{"formula": "BeCN2", "sg": "No. 122", "case": "S substituting for N", "xc": "r²SCAN with HSE06 band edges", "number of unpaired electrons per defect of charge +1": 0.00, "number of unpaired electrons per defect of charge -1": 0.00, "number of unpaired electrons per defect of charge -2": 1, "number of unpaired electrons per defect of charge -3": 0.00}